Computed values

Within DFT (PBEsol), Ca8Pt (Fm-3m) is found to have a formation energy of -0.24 eV atom⁻¹.
In4GaAs2P3 (R3m) was studied in DFT (r2SCAN), where its wavenumber of the lowest-lying optical phonon at the Brillouin zone centre (negative if imaginary) equals 36.21 cm^-1 and its in-plane (⊥ c) lattice thermal conductivity at 300 K equals 19.12 W m-1 K-1.
amorphous Zr67Ti33 oxide was studied in r2SCAN+rVV10 (remark: a learned potential made the glass), where its average Z*(O) equals -2.60 e, its average Z*(Ti) equals 4.92 e and its average Z*(Zr) equals 5.33 e.
monoclinic Ga$_{2}$AlP$_{3}$ (Cm) (39% unlike-species pairs, Cm ordering) was studied in DFT (r2SCAN), where its volume per atom equals 20.3 Å3/atom.
Within hybrid DFT (HSE06), monoclinic AgRu(SO$_{4}$)$_{2}$ (C2/m) is found to have a computed E$_{gap}$ of 2.39 eV.
Hf on the Y site in monoclinic yttrium oxyfluoride (P2$_{1}$/c) was studied in hybrid DFT (HSE06), where its donor level (+/0) above E$_{v}$ equals 5.78 eV, its donor level (+/0) below E$_{c}$ equals 0.87 eV, its acceptor level (0/-) above E$_{v}$ equals 5.99 eV and its acceptor level (0/-) below E$_{c}$ equals 0.67 eV.
Within DFT (PBEsol), tetragonal Al$_{2}$SiS (I$\bar{4}$2d) is found to have a volume per atom of 21.5 Å3/atom.
Within DFT (PBEsol), orthorhombic Ca$_{2}$MgO$_{3}$ (Immm) (at a pressure of 4.5 GPa) (remark: without LO-TO splitting) is found to have a top zone-centre optical mode of 485 cm^-1.
Within r2SCAN+U, monoclinic CrTi$_{2}$F$_{9}$ (C2) is found to have a mean Cr spin magnetic moment including the spin polarization it induces of 3 μ_B and a mean Ti spin magnetic moment including the spin polarization it induces of 1 μ_B.
orthorhombic BaNiSi$_{2}$ (Pmmn) was studied in DFT (r2SCAN), where its formation energy equals -0.57 eV atom⁻¹.
hexagonal PuGa$_{2}$ (P6/mmm) was studied in DFT (r2SCAN), where its Pu-6d N(E$_{F}$) per eV per Pu atom equals 0.32, its Pu-5f N(E$_{F}$) per eV per Pu atom equals 1.56, its Ga-4s N(E$_{F}$) per eV per Ga atom equals 0.022 and its Ga-4p N(E$_{F}$) per eV per Ga atom equals 0.15.
Within DFT (r2SCAN), Cs2PuCl6 (P-3m1) (remark: doubtful; without LO-TO splitting) is found to have a top zone-centre optical mode of 316 cm^-1.
Within r2SCAN+rVV10, monoclinic PdC$_{10}$N$_{2}$H$_{10}$I$_{2}$ (C2/m) is found to have a bulk modulus B of 10 GPa.
TiNi on N-terminated diamond(001) was studied in r2SCAN with HSE06 band edges (remark: this method failed its lab check), where its n-type Schottky barrier height equals 3.63 eV and its p-type Schottky barrier height equals 1.66 eV.
I on the Te site in cubic Cd$_{3}$BeTe$_{4}$ (P$\bar{4}$3m) was studied in hybrid DFT (HSE06) (remark: further charges may be stable), where its transition level (+/-) above E$_{v}$ equals 2.06 eV and its transition level (+/-) below E$_{c}$ equals 0.04 eV.
Within r2SCAN+SOC, free carriers (electrons) in monoclinic SrPtGeO$_{5}$ (C2/c) (remark: The undoped crystal's own electrons and holes change the coefficient by 10 μV/K or more up to 10¹⁸ per cm³ at 600 K and up to 10¹⁹ at 900 K, and the second set's often at heavier doping and lower temperature too. Those values hang on the gap, and on giving electrons and holes the same relaxation time. r2SCAN usually makes a gap too narrow. HSE06 gives these bands a gap of 1.90 eV) is found to have a 300 K Seebeck coefficient when doped to 1e+18 carriers per cubic centimeter of -505 uV/K, a 300 K Seebeck coefficient when doped to 1e+19 carriers per cubic centimeter of -309 uV/K, a 300 K Seebeck coefficient when doped to 1e+20 carriers per cubic centimeter of -133 uV/K and a 300 K Seebeck coefficient when doped to 1e+21 carriers per cubic centimeter of -30 uV/K.
Within DFT (r2SCAN), orthorhombic AgCuNi$_{2}$F$_{8}$ (Cmmm) is found to have a volume per atom of 11.9 Å3/atom.
Within DFT (r2SCAN), orthorhombic CaCuGa (Imm2) is found to have an ε$_{2}$ at 0.5 eV excluding the intraband (Drude) term of 29, an ε$_{2}$ at 0.75 eV excluding the intraband (Drude) term of 23, an ε$_{2}$ at 1 eV excluding the intraband (Drude) term of 25, an ε$_{2}$ at 1.25 eV excluding the intraband (Drude) term of 42, an ε$_{2}$ at 1.5 eV excluding the intraband (Drude) term of 28 and an ε$_{2}$ at 2 eV excluding the intraband (Drude) term of 17.
Within DFT (r2SCAN), tetragonal Y$_{2}$Ni$_{4}$Ge$_{3}$Sb (P$\bar{4}$m2) is found to have an Y-4d N(E$_{F}$) per eV per Y atom of 0.57, a Ni-3d N(E$_{F}$) per eV per Ni atom of 0.53, a Ge-4s N(E$_{F}$) per eV per Ge atom of 0.050, a Ge-4p N(E$_{F}$) per eV per Ge atom of 0.32, a Sb-5s N(E$_{F}$) per eV per Sb atom of 0.065 and a Sb-5p N(E$_{F}$) per eV per Sb atom of 0.20.
Within DFT (r2SCAN), tetragonal LiSrN (P4$_{2}$/mmc) (absolute temperature 300 K) is found to have a frequency ω at which the normalized cumulative κ$_{L}$ reaches 50% of 83 cm^-1 and a frequency ω at which the normalized cumulative κ$_{L}$ reaches 90% of 276 cm^-1.
Within AMSET without the carriers' screening of phonons (r2SCAN's bands fitted to HSE06's, with spin-orbit coupling), orthorhombic CdZnSbAs (P2$_{1}$2$_{1}$2$_{1}$) (temperature: 600, bands: hse06, carriers: holes, doping: 19) is found to have a hole mobility at 600 K (AMSET) of 155 cm2/V·s, a hole mobility μ$_{h}$ at 600 K along the second-highest-mobility axis (AMSET) of 178 cm2/V·s, a ratio of POP to total scattering rate for holes in the pristine crystal at T = 600 K of 98 %, a hole mobility at p = 10¹⁹ cm⁻³ and 600 K (AMSET) of 126 cm2/V·s and a hole conductivity σ$_{p}$ from AMSET (10¹⁹ holes/cm³, 600 K) of 202 S/cm.
Within r2SCAN with HSE06 band edges, Fe on the Ga site in zinc blende gallium arsenide (Δμ at the growth limit of lowest defect ΔH$_{f}$) is found to have an E$_{form}$ (E$_{F}$ at midgap) of 0.89 eV.
Within the study of a defect in DD-RSH-CAM (with r2SCAN's lattice and size correction), Cr on the Ti site in monoclinic barium pentatitanate (P2$_{1}$/c) is found to have an E$_{C}$ − E$_{D}$ (DD-RSH-CAM) of 4.16 eV, a defect acceptor ionization energy E$_{A}$ − E$_{V}$ from DD-RSH-CAM of 1.99 eV and a distance of the deepest charge transition level from the closer band edge, calculated with DD-RSH-CAM of 1.99 eV.
Within PBEsol+DMFT, tetragonal CrCoFe$_{6}$ (I4/mmm) is found to have a largest persistent d-electron local moment in the paramagnet of 1.705 μ_B and a max. instantaneous d moment of 2.308 μ_B.